{"formula": "ordered Sn0.75Ge0.25Te", "sg": "R3m", "xc": "r²SCAN", "cell volume V (hexagonal axes, 24 atoms) [Å³]": 766.6, "volume per atom [Å³]": 31.94}